{"compound": "tetragonal Mg2O4Ti", "system": "Ti on the Mg site (TiMg), on the 4a site, fractional coordinates 0, 0.25, 0", "method": "HSE", "remark": "further charges may be stable", "E(+2/+1) - E_VBM [eV]": 3.69, "E_CBM - E(+2/+1) [eV]": 1.54, "E(+1/-1) - E_VBM [eV]": 4.39, "E_CBM - E(+1/-1) [eV]": 0.85}
{"compound": "As4BeSi2Zn", "space_group": "I-4", "system": "As vacancy (VAs)", "method": "DD-RSH-CAM", "E(+1/0) - E_VBM [eV]": 0.53, "E_CBM - E(+1/0) [eV]": 1.23, "E(0/-1) - E_VBM [eV]": 0.80, "E_CBM - E(0/-1) [eV]": 0.96}
{"compound": "2H-MoSe2", "system": "F on the Se site (FSe)", "method": "r2SCAN+rVV10 with HSE06 band edges", "remark": "The perfect crystal gains by a distortion that a defect or a carrier set off in another calculation, so it is probably unstable at 0 K, and these numbers are for the undistorted form", "E(+1/0) - E_VBM [eV]": 0.63, "E_CBM - E(+1/0) [eV]": 0.84, "E(0/-1) - E_VBM [eV]": 1.42, "E_CBM - E(0/-1) [eV]": 0.05}
{"compound": "I2O11S2", "space_group": "P2_1/c", "system": "Cl on the O site (ClO), reduced coordinates (0.08, 0.67, 0.68), position 4e", "method": "HSE", "E(+1/0) - E_VBM [eV]": 3.01, "E_CBM - E(+1/0) [eV]": 1.32, "E(0/-1) - E_VBM [eV]": 3.28, "E_CBM - E(0/-1) [eV]": 1.06}
{"compound": "tetragonal SrTiO3", "space_group": "I4/mcm", "system": "vacancy of O next to a vacancy of Sr", "method": "r²SCAN", "remark": "sensitive to the host's soft mode; the perfect host can distort, which the reference lacks; the host may rearrange around v_O–v_Sr(+2)", "E(+2/0) - E_VBM [eV]": -0.15}
{"compound": "Al17N3O21", "space_group": "P1", "system": "Al on the N site (AlN), on the 1a site, fractional coordinates 0.48, 0.24, 0.51", "method": "DD-RSH-CAM", "remark": "further charges may be stable", "E(-1/-2) - E_VBM [eV]": 6.36, "E_CBM - E(-1/-2) [eV]": 1.17}
{"compound": "C22H34Cu2I2O4S4", "space_group": "C2/m", "system": "H vacancy", "method": "HSE", "E(+1/0) - E_VBM [eV]": 0.18, "E_CBM - E(+1/0) [eV]": 3.41, "E(0/-1) - E_VBM [eV]": 3.35, "E_CBM - E(0/-1) [eV]": 0.24}
{"compound": "Mg4Se5Zn", "space_group": "R3m", "system": "Zn on the Se site (ZnSe), on the 3a site, fractional coordinates 0, 0, 0.95", "method": "DD-RSH-CAM", "remark": "further charges may be stable", "E(+2/0) - E_VBM [eV]": 2.82, "E_CBM - E(+2/0) [eV]": 1.18, "E(0/-1) - E_VBM [eV]": 3.80, "E_CBM - E(0/-1) [eV]": 0.21}
{"compound": "BeSe4Zn3", "space_group": "P-43m", "system": "Al on the Zn site (AlZn)", "method": "DD-RSH-CAM", "E(+1/-1) - E_VBM [eV]": 3.45, "E_CBM - E(+1/-1) [eV]": 0.15}
{"compound": "GeMg2N4Sn", "space_group": "Pmn2_1", "system": "N vacancy (VN), on the 2a site, fractional coordinates 0, 0.36, 0.11", "method": "r2SCAN with HSE06 band edges", "E(+3/+2) - E_VBM [eV]": 0.31, "E_CBM - E(+3/+2) [eV]": 2.42, "E(+2/+1) - E_VBM [eV]": 0.32, "E_CBM - E(+2/+1) [eV]": 2.41, "E(+1/0) - E_VBM [eV]": 2.36, "E_CBM - E(+1/0) [eV]": 0.37}
{"compound": "hexagonal Br3CdCs", "system": "Cd on the Cs site (CdCs)", "method": "r2SCAN+rVV10 with HSE06 band edges", "E(+1/0) - E_VBM [eV]": 2.33, "E_CBM - E(+1/0) [eV]": 1.79, "E(0/-1) - E_VBM [eV]": 2.55, "E_CBM - E(0/-1) [eV]": 1.57}
{"compound": "PdSe", "space_group": "P4_2/mbc", "system": "Se self-interstitial (Se_i)", "method": "r2SCAN with HSE06 band edges", "remark": "further charges may be stable", "E(+1/0) - E_VBM [eV]": 0.90, "E_CBM - E(+1/0) [eV]": 0.01}
{"compound": "magnesite (CMgO3)", "system": "Mg self-interstitial (Mg_i)", "method": "r2SCAN with HSE06 band edges", "remark": "further charges may be stable", "E(+2/+1) - E_VBM [eV]": 3.26, "E_CBM - E(+2/+1) [eV]": 3.91, "E(+1/0) - E_VBM [eV]": 4.80, "E_CBM - E(+1/0) [eV]": 2.37}
{"compound": "orthorhombic Se2Si", "space_group": "Ibam", "system": "B on the Si site (BSi)", "method": "r2SCAN+rVV10 with HSE06 band edges", "E(0/-1) - E_VBM [eV]": 0.90, "E_CBM - E(0/-1) [eV]": 1.72}
{"compound": "KNaTe", "space_group": "Pnma", "system": "Sr on K's site", "method": "HSE", "remark": "further charges may be stable", "E(+1/0) - E_VBM [eV]": 2.84, "E_CBM - E(+1/0) [eV]": 0.06}
{"compound": "BaMg2Sb2", "space_group": "P-3m1", "system": "La on the Ba site (LaBa)", "method": "r2SCAN+rVV10 with HSE06 band edges", "E(+1/0) - E_VBM [eV]": 1.34, "E_CBM - E(+1/0) [eV]": 0.02}
{"compound": "YSc3O6", "space_group": "Ia-3", "system": "O vacancy", "method": "HSE", "remark": "further charges may be stable", "E(+2/+1) - E_VBM [eV]": 3.35, "E_CBM - E(+2/+1) [eV]": 2.08, "E(+1/0) - E_VBM [eV]": 4.13, "E_CBM - E(+1/0) [eV]": 1.30}
{"compound": "BeCd4S5", "space_group": "I-4", "system": "N on the S site (NS), Wyckoff position 8g (0.08, 0.82, 0.79)", "method": "HSE", "E(+2/+1) - E_VBM [eV]": 0.49, "E_CBM - E(+2/+1) [eV]": 2.11, "E(+1/-1) - E_VBM [eV]": 0.84, "E_CBM - E(+1/-1) [eV]": 1.76}
{"compound": "γ-N4Si3", "system": "Si vacancy (VSi), Wyckoff position 16d at (0.5, 0.5, 0.5)", "method": "HSE", "E(-3/-4) - E_VBM [eV]": 2.64, "E_CBM - E(-3/-4) [eV]": 2.11}
{"compound": "Li5La5Si4N12", "space_group": "P-4b2", "system": "N vacancy, site 8i at 0.03 0.33 0.81", "method": "HSE", "remark": "further charges may be stable", "E(+3/+2) - E_VBM [eV]": 0.97, "E_CBM - E(+3/+2) [eV]": 2.57, "E(+2/+1) - E_VBM [eV]": 1.27, "E_CBM - E(+2/+1) [eV]": 2.27, "E(+1/0) - E_VBM [eV]": 3.04, "E_CBM - E(+1/0) [eV]": 0.50}
{"compound": "P10Si7Sr", "space_group": "P1", "system": "Co on the Sr site (CoSr)", "method": "HSE", "E(+2/+1) - E_VBM [eV]": 0.17, "E_CBM - E(+2/+1) [eV]": 1.19, "E(+1/0) - E_VBM [eV]": 0.26, "E_CBM - E(+1/0) [eV]": 1.10, "E(0/-1) - E_VBM [eV]": 0.78, "E_CBM - E(0/-1) [eV]": 0.58}
{"compound": "AgNiS3Sb", "space_group": "P2_12_12_1", "system": "Sn on the Sb site (SnSb)", "method": "HSE", "E(0/-1) - E_VBM [eV]": 0.56, "E_CBM - E(0/-1) [eV]": 1.16}
{"compound": "CsO12Se2Ta3", "space_group": "P-3m1", "system": "C on the O site (CO), Wyckoff position 6i (0.49, 0.51, 0.82)", "method": "r2SCAN with HSE06 band edges", "remark": "further charges may be stable", "E(+4/+2) - E_VBM [eV]": 2.55, "E_CBM - E(+4/+2) [eV]": 1.59, "E(+2/-2) - E_VBM [eV]": 3.27, "E_CBM - E(+2/-2) [eV]": 0.88}
{"compound": "B2CaO6Si", "space_group": "R-3", "system": "B vacancy (VB)", "method": "r2SCAN with HSE06 band edges", "E(-1/-2) - E_VBM [eV]": 3.74, "E_CBM - E(-1/-2) [eV]": 4.11, "E(-2/-3) - E_VBM [eV]": 4.23, "E_CBM - E(-2/-3) [eV]": 3.62}